DFT results

Q: What does r²SCAN give for Fe3Si (space group I-42m)?
A: The total spin moment is 7.14 μB per formula unit.

Q: What does r²SCAN give for Ni₂CoTaO₆ (space group R3, no. 146) (remark: another spin order may be lower)?
A: The total spin moment is 4.0 μB per formula unit.

Q: What does r2SCAN+rVV10 give for NbSeS2 (space group P-1)?
A: The total spin moment is 0.00 μB per formula unit.

Q: What does r²SCAN give for L12 Pt₃Ge?
A: The total spin moment is 0.00 μB per formula unit.

Q: What does PBEsol give for RuBiFe2O6 (space group R3) (remark: doubtful; another spin order may be lower)?
A: The total spin moment is 1.0 μB per formula unit.

Q: What does PBE+U give for Ca₂VOF₆ (space group Cc, no. 9) (remark: another spin order may be lower)?
A: The total spin moment is 1.0 μB per formula unit.

Task: estimate the r²SCAN result for Mn₂Hg₂SeTe₃ (space group Cm, no. 8) (remark: another spin order may be lower).
Answer: total spin moment 9.98 μB per formula unit

Q: What does PBEsol+SOC give for CrFe₅Cu₂ (space group I4/mmm, no. 139) (remark: doubtful; another spin order may be lower)?
A: The total spin moment is 6.43 μB per formula unit.

Task: estimate the PBEsol result for IrCo₂NiAl₄ (space group R-3m, no. 166) (remark: other calculations of this phase find no net moment).
Answer: total spin moment 1.26 μB per formula unit

Q: What does PBE+D3 give for thiospinel CuV₂S₄ (remark: in its own antiferromagnetic order)?
A: The total spin moment is 0.00 μB per formula unit.

Q: What does r²SCAN give for Li₂MgHgP₂ (space group I-42d, no. 122)?
A: The total spin moment is 0.00 μB per formula unit.

Task: estimate the r²SCAN result for Mg4MnB10 (space group P6/mmm) (remark: the magnetic order is undecided).
Answer: total spin moment 0.00 μB per formula unit